1. LiTlHPO3 in C2, #5: r2SCAN and r2SCAN+rVV10 high-frequency dielectric constant ε_∞ 3.36, lattice contribution to the static dielectric constant 8.05, refractive index 1.83, birefringence 0.050, reflectance in the transparent region below the gap 0.086, electronic polarizability 9.93 Å³ per formula unit
2. murdochite-type Mg6MnO8: HSE high-frequency dielectric constant ε_∞ 3.33, refractive index 1.82, birefringence 0.000, reflectance in the transparent region below the gap 0.085, electronic polarizability 15.3 Å³ per formula unit
3. TlCu(CO3)(OH) in P63/m, #176: r2SCAN+rVV10 and HSE06 high-frequency dielectric constant ε_∞ 3.47, lattice contribution to the static dielectric constant 6.39, refractive index 1.86, birefringence 0.101, reflectance in the transparent region below the gap 0.091, electronic polarizability 11.0 Å³ per formula unit
4. Cu3Ta7O19 in P63/m, #176: HSE high-frequency dielectric constant ε_∞ 5.22, refractive index 2.28, birefringence 0.046, reflectance in the transparent region below the gap 0.153, electronic polarizability 47.4 Å³ per formula unit
5. Ag5CuF8 in I-4, #82: r2SCAN and HSE06 high-frequency dielectric constant ε_∞ 4.02, lattice contribution to the static dielectric constant 11.8, refractive index 2.01, birefringence 0.324, reflectance in the transparent region below the gap 0.112, electronic polarizability 21.9 Å³ per formula unit
6. Pr3SbO7 in Cmcm, #63: HSE high-frequency dielectric constant ε_∞ 3.95, refractive index 1.99, birefringence 0.026, reflectance in the transparent region below the gap 0.109, electronic polarizability 19.2 Å³ per formula unit
7. dilithium peroxide (Li2O2) in P-6m2, #187: r²SCAN high-frequency dielectric constant ε_∞ 2.74, lattice contribution to the static dielectric constant 6.69, refractive index 1.65, birefringence 0.291, reflectance in the transparent region below the gap 0.061, electronic polarizability 2.86 Å³ per formula unit
8. LiDySe2 in R-3m, #166: r²SCAN high-frequency dielectric constant ε_∞ 6.09, lattice contribution to the static dielectric constant 13.1, refractive index 2.47, birefringence 0.230, reflectance in the transparent region below the gap 0.179, electronic polarizability 13.9 Å³ per formula unit
9. potassium aurate(III) (KAuO2) in Pmmm, #47: r²SCAN high-frequency dielectric constant ε_∞ 4.17, lattice contribution to the static dielectric constant 3.75, refractive index 2.04, birefringence 0.744, reflectance in the transparent region below the gap 0.117, electronic polarizability 7.79 Å³ per formula unit
10. Ba3ZnPtO6 in R-3c, #167: r²SCAN high-frequency dielectric constant ε_∞ 4.69, lattice contribution to the static dielectric constant 10.5, refractive index 2.16, birefringence 0.122, reflectance in the transparent region below the gap 0.135, electronic polarizability 22.3 Å³ per formula unit
11. K2MgH4 in I4/mmm, #139: r²SCAN high-frequency dielectric constant ε_∞ 2.96, lattice contribution to the static dielectric constant 4.24, refractive index 1.72, birefringence 0.024, reflectance in the transparent region below the gap 0.070, electronic polarizability 10.3 Å³ per formula unit
12. Na4MgGe2Se6 in C2, #5: HSE high-frequency dielectric constant ε_∞ 5.01, refractive index 2.24, birefringence 0.140, reflectance in the transparent region below the gap 0.146, electronic polarizability 43.1 Å³ per formula unit
13. rock-salt RbCl in Fm-3m: r2SCAN+rVV10 high-frequency dielectric constant ε_∞ 2.29; vs measured: electronic permittivity = 2.18 (rock-salt, 300 K)
14. Cs2NaCo(CN)6 in P21/c: HSE high-frequency dielectric constant ε_∞ 2.40, refractive index 1.55, birefringence 0.007, reflectance in the transparent region below the gap 0.047, electronic polarizability 23.5 Å³ per formula unit
15. SrAlON in Pca21, #29: r²SCAN high-frequency dielectric constant ε_∞ 3.86, lattice contribution to the static dielectric constant 8.93, refractive index 1.96, birefringence 0.048, reflectance in the transparent region below the gap 0.106, electronic polarizability 6.63 Å³ per formula unit
16. Al4VO7 in Cmcm, #63: HSE high-frequency dielectric constant ε_∞ 2.89, refractive index 1.70, birefringence 0.035, reflectance in the transparent region below the gap 0.067, electronic polarizability 12.7 Å³ per formula unit
17. NH4CdBr3 in Pnma, #62: r2SCAN and r2SCAN+rVV10 (remark: has imaginary modes) high-frequency dielectric constant ε_∞ 3.48, refractive index 1.86, birefringence 0.086, reflectance in the transparent region below the gap 0.091, electronic polarizability 16.4 Å³ per formula unit, highest polar LO phonon frequency 3443 1/cm
18. GdO2 in C2/m, #12: r2SCAN and HSE06 high-frequency dielectric constant ε_∞ 3.83, lattice contribution to the static dielectric constant 9.56, refractive index 1.96, birefringence 0.099, reflectance in the transparent region below the gap 0.105, electronic polarizability 4.68 Å³ per formula unit
19. manganese thiophosphate (MnPS3) in C2/m, #12: HSE high-frequency dielectric constant ε_∞ 5.45, refractive index 2.33, birefringence 0.452, reflectance in the transparent region below the gap 0.160, electronic polarizability 14.6 Å³ per formula unit
20. alpha-trilithium nitride: HSE high-frequency dielectric constant ε_∞ 4.72, refractive index 2.17, birefringence 0.051, reflectance in the transparent region below the gap 0.136, electronic polarizability 5.75 Å³ per formula unit; vs measured: refractive index = 2.12 (at 589 nm)
21. siderite (iron(II) carbonate), using the r²SCAN-D3 relaxed structure: HSE (remark: on the structure from r²SCAN+D3) high-frequency dielectric constant ε_∞ 3.24
22. Ca4Bi2O9 in P-3c1, #165: HSE high-frequency dielectric constant ε_∞ 3.78, refractive index 1.94, birefringence 0.022, reflectance in the transparent region below the gap 0.103, electronic polarizability 24.9 Å³ per formula unit
23. CsGdZnTe3 in Cmcm: r2SCAN+rVV10 and PBEsol high-frequency dielectric constant ε_∞ 7.15, lattice contribution to the static dielectric constant 5.15, refractive index 2.67, birefringence 0.550, reflectance in the transparent region below the gap 0.208, electronic polarizability 34.7 Å³ per formula unit
24. Rb2Al2Si3O10 in Fdd2, #43: HSE high-frequency dielectric constant ε_∞ 2.27, refractive index 1.51, birefringence 0.016, reflectance in the transparent region below the gap 0.041, electronic polarizability 18.6 Å³ per formula unit
25. Na2Li3CoO4 in Pnnm, #58: r2SCAN+U and HSE06 high-frequency dielectric constant ε_∞ 3.13, lattice contribution to the static dielectric constant 6.38, refractive index 1.77, birefringence 0.041, reflectance in the transparent region below the gap 0.077, electronic polarizability 10.4 Å³ per formula unit
26. BaLu2Te4 in Pnma: r²SCAN high-frequency dielectric constant ε_∞ 7.55, lowest zone-center optical phonon frequency 31 1/cm, ω_max(Γ) with LO–TO splitting 168 1/cm, lowest IR-active phonon frequency 83 1/cm, static birefringence 0.245
27. Cs2NaInF6 in Fm-3m, #225: HSE high-frequency dielectric constant ε_∞ 2.21, refractive index 1.49, birefringence 0.000, reflectance in the transparent region below the gap 0.038, electronic polarizability 12.1 Å³ per formula unit
28. Ba2SiTe2Se2 in P21/m, #11: HSE high-frequency dielectric constant ε_∞ 5.70, refractive index 2.39, birefringence 0.077, reflectance in the transparent region below the gap 0.168, electronic polarizability 33.9 Å³ per formula unit
29. Ba3Zr2O7 in I4/mmm: HSE high-frequency dielectric constant ε_∞ 4.02, refractive index 2.01, birefringence 0.014, reflectance in the transparent region below the gap 0.112, electronic polarizability 23.1 Å³ per formula unit
30. beta-tin difluoride in P212121, #19: HSE high-frequency dielectric constant ε_∞ 3.14, refractive index 1.77, birefringence 0.020, reflectance in the transparent region below the gap 0.077, electronic polarizability 5.44 Å³ per formula unit
31. Cs2CaH4 in I4/mmm, #139: HSE high-frequency dielectric constant ε_∞ 2.99, refractive index 1.73, birefringence 0.015, reflectance in the transparent region below the gap 0.071, electronic polarizability 15.6 Å³ per formula unit
32. jeremejevite (Al6(BO3)5F3): r²SCAN high-frequency dielectric constant ε_∞ 2.68, lattice contribution to the static dielectric constant 3.59, refractive index 1.64, birefringence 0.007, reflectance in the transparent region below the gap 0.058, electronic polarizability 22.2 Å³ per formula unit; vs measured: refractive index = 1.64 (jeremejevite, at 589 nm, mean index), size of the birefringence = 0.008 (jeremejevite, at 589 nm)